DFT results

Within PBEsol, W3SiC4 [#215] is found to have a volume of the unit cell of 97.10 Å³ and a number of formula units Z of 1. Within PBEsol, LaOs2Cu2C [#123] is found to have a cell volume (Z = 1) of 90.67 Å³. Fe7Ir [#229] was studied in r2SCAN, where its cell volume equals 195.7 Å³, its number of atoms in the cell equals 16 and its volume per atom equals 12.23 Å³. Within PET-OMat-S (machine-learned potential), cubic tin telluride is found to have a cell volume of 262.7 Å³ and a number of atoms in the cell of 8. PrTeCl [#129] was studied in r2SCAN+rVV10, where its unit-cell volume equals 165.7 Å³ and its number of formula units Z equals 2. Within r2SCAN, Ag2CdSiSe4 [Pmn21] is found to have a unit-cell volume (16 atoms) of 410.5 Å³. Within PBEsol, Sr2HfZrO6 [P4/mmm] is found to have a unit cell volume of 139.3 Å³, a number of formula units Z of 1 and a volume per atom of 13.93 Å³. Within r2SCAN, AgCu2Al3 [#164] is found to have a unit-cell volume of 84.54 Å³ and a number of atoms in the cell of 6. pyrite-type magnesium peroxide was studied in PBEsol, where its unit-cell volume (12 atoms) equals 113.1 Å³ and its volume per atom equals 9.426 Å³. Within MACE-MPA-0 (machine-learned potential), Li2CdSiSe3Te [Cm] is found to have a volume of the unit cell (16 atoms) of 419.5 Å³ and a volume per atom of 26.22 Å³. Within PBEsol, RbBiCl3F [#8] (remark: doubtful) is found to have a cell volume V of 354.2 Å³ and a number of formula units Z of 2. Within r2SCAN, Li2HN [#160] is found to have a cell volume (hexagonal axes) of 98.55 Å³ and a number of atoms in the cell of 12. Within r2SCAN, La4AgGeN [#63] is found to have a volume of the conventional unit cell (28 atoms) of 782.0 Å³ and a volume per atom of 27.93 Å³. Hf2Ni2SnGe [P-4m2] was studied in PBEsol, where its conventional cell volume equals 103.4 Å³ and its number of formula units Z equals 1. SiGe [Ama2] was studied in Tersoff (force field), where its conventional cell volume (16 atoms) equals 340.4 Å³. Within PET-OMAD-S (machine-learned potential), Sc4CSeS2 [#66] is found to have a volume of the conventional unit cell of 534.4 Å³ and a number of formula units Z of 4. Within r2SCAN, MgCdIn4Te8 [#216] is found to have a unit cell volume of 1865 Å³ and a number of atoms in the cell of 56. fcc rhodium was studied in PBE, where its unit cell volume equals 56.15 Å³, its number of atoms in the cell equals 4 and its volume per atom equals 14.04 Å³. Within r2SCAN, MgTi4Co5 [#166] is found to have a unit cell volume (hexagonal axes, Z = 3) of 398.1 Å³. Within r2SCAN+U, KNi2CoO6 [#1] is found to have a cell volume of 488.4 Å³ and a number of atoms in the cell of 40. Within revPBE, anatase-type zirconia [#141] is found to have a cell volume V of 175.9 Å³, a number of formula units Z of 4 and a volume per atom of 14.66 Å³. Within r2SCAN+rVV10, YAuTe2 [#164] is found to have a cell volume V of 111.0 Å³ and a number of atoms in the cell of 4. Cu3Pd3Sb2 [#119] was studied in PBEsol, where its volume of the unit cell (16 atoms) equals 241.2 Å³. Within PET-OMat-S (machine-learned potential), cuprous chromite [#166] (remark: not the ground state) is found to have a unit-cell volume (hexagonal axes, Z = 3) of 137.8 Å³.